Computed values

At the optPBE-vdW level, GeBiSe₃ in No. 148 shows a cell volume per atom of 29.4 Å³/atom.

According to r2SCAN, TiTaCo6 in Fm-3m has a cell volume per atom of 11.7 Å³/atom.

According to PBEsol, Fe₃Sn₄ in No. 12 (at 3 gigapascals) has a cell volume per atom of 17.4 Å³/atom.

According to SevenNet-0 (machine-learned potential), Rb₂TiF₄Cl₂ in No. 12 has a cell volume per atom of 22.4 Å³/atom.

At the HSE06 level, TiVRh in No. 13 shows a cell volume per atom of 14.3 Å³/atom.

At the r2SCAN level, ZnSnSbP in I212121 shows a cell volume per atom of 26.8 Å³/atom.

According to r2SCAN, Pd2HgPb in Fm-3m has a cell volume per atom of 18.8 Å³/atom.

According to r2SCAN, MgAg₄In in No. 12 has a cell volume per atom of 18.2 Å³/atom.

At the PBEsol level, MgZn6Te7 in R3m shows a cell volume per atom of 28.7 Å³/atom.

At the r2SCAN level, Sc₂RuAl in No. 225 shows a cell volume per atom of 17.7 Å³/atom.

According to r2SCAN, InSb₂Al₂P₅ in No. 20 has a cell volume per atom of 25.3 Å³/atom.

At the MACE-MPA-0 (machine-learned potential) level, Na₃NO₃Se in No. 161 shows a cell volume per atom of 15.3 Å³/atom.